Calculated properties

| compound | symmetry | functional | result |
|---|---|---|---|
| Ir2AlGaO8 | Imm2, orthorhombic | HSE06 | conventional cell volume 237.7 Å³; number of formula units Z 2 |
| SnZnO2 | P3m1 | r2SCAN | conventional cell volume (Z = 3) 195.7 Å³; volume per atom 16.31 Å³ |
| Y2WO6 | I-42m, tetragonal | r2SCAN | conventional cell volume 256.9 Å³; number of formula units Z 2 |
| TiWSSe3 | P3m1, trigonal | LDA | conventional cell volume 115.9 Å³; number of atoms in the cell 6 |
| TlVTeO6 | P312, trigonal | r2SCAN | conventional cell volume (Z = 1) 139.1 Å³; volume per atom 15.46 Å³ |
| Fe21O23 | P1, triclinic | r2SCAN+U | conventional cell volume 459.8 Å³; number of atoms in the cell 44 |
| NaBiTiSnO6 | R3, rhombohedral | PET-OMat-S (machine-learned potential) | conventional cell volume (hexagonal axes) 379.8 Å³; number of formula units Z 3; volume per atom 12.66 Å³ |
| NbC | P6_3/mmc, hexagonal | PBE | conventional cell volume 45.10 Å³; number of atoms in the cell 4 |
| Tl2SeI4 | I4/mmm, tetragonal | optB88-vdW | conventional cell volume (Z = 2) 591.0 Å³ |
| Sb8Se3Te | P3m1, trigonal | PBEsol | conventional cell volume 336.5 Å³; number of formula units Z 1; volume per atom 28.04 Å³ |
| Rb6PbF12 | R-3, rhombohedral | r2SCAN | conventional cell volume (hexagonal axes) 1282 Å³; number of formula units Z 3; volume per atom 22.49 Å³ |
| L12 Ni3Fe | - | HSE06 | conventional cell volume 45.05 Å³; number of formula units Z 1 |
| NaTaO2 | P63/mmc | r2SCAN | conventional cell volume (Z = 2) 86.64 Å³; volume per atom 10.83 Å³ |
| Nb4As2O | P-6m2 | MS2 | conventional cell volume 115.6 Å³; number of formula units Z 1 |
| LuAlO3 | I4/mcm, tetragonal | SevenNet-l3i5 (machine-learned potential) | conventional cell volume 199.2 Å³; number of formula units Z 4; volume per atom 9.961 Å³ |
| AgPbF8 | C2/m, monoclinic | PBE | conventional cell volume 342.8 Å³; number of formula units Z 2 |